Computed values

- VHf2S2Se4 (C2): PBEsol+DMFT Sommerfeld coefficient 40.212 mJ/(mol K²)
- BaVO2H (P4/mmm): PBEsol+DMFT Sommerfeld coefficient 32.810 mJ/(mol K²)
- scandium iron gallium germanide Sc3FeGa3Ge2 (P-62m), -2% (10-10) biaxial strain: PBEsol+DMFT Sommerfeld coefficient 8.550 mJ/(mol K²)
- ScNi2 intermetallic (Fd-3m), uniaxial [001] strain of -1%: PBEsol+DMFT Sommerfeld coefficient 4.881 mJ/(mol K²)